Calculated properties

crystal, space group, method, result
Pd10CdIn, C2/m, HSEsol, volume of the conventional unit cell (24 atoms) 361.5 Å³
Au7Sb, Fm-3m, r2SCAN, volume of the conventional unit cell 592.0 Å³; number of formula units Z 4